When the lithium cadmium bromide Li₂CdBr₄ (P-42m, #111) is calculated with MACE-MPA-0 (machine-learned potential), the wavenumber of the lowest-lying optical phonon at the Brillouin zone centre (negative if imaginary) is 44.93 1/cm.